Calculated properties

LDA gives Fe3B2 (P4/mbm) a magnetic moment per formula unit of 4.87 μB.